Formula; Space group; Method; Result
La2SbS5Br; Pnma; r²SCAN; "occupation n_3p per S atom 4.6; S 3p-band center vs. VBM (occupied states) -2.18 eV; occupation n_4p per Br atom 5.4; Br 4p-band center vs. VBM (occupied states) -2.19 eV"
trigonal Hf2Te3Se; P-3m1, trigonal; r2SCAN+rVV10; "occupation n_5d per Hf atom 2.8; occupation n_5s per Te atom 1.8; DOS-weighted average of E − E_F over occupied Te 5s states -11.25 eV; occupation n_5p per Te atom 4.4; DOS-weighted average of E − E_F over occupied Te 5p states -2.80 eV; occupation n_4p per Se atom 4.5"
tetragonal NaPuCl4; P4/mmm, tetragonal; r2SCAN+U; "occupation n_6d per Pu atom 1.7; occupation n_5f per Pu atom 5.2; Pu 5f-band center vs. VBM (occupied states) -0.83 eV; occupation n_3p per Cl atom 5.5; Cl 3p-band center vs. VBM (occupied states) -2.75 eV"
CaPd4SnP2; P4/mmm; r²SCAN; "occupation n_3p per P atom 3.8; DOS-weighted average of E − E_F over occupied P 3p states -4.65 eV"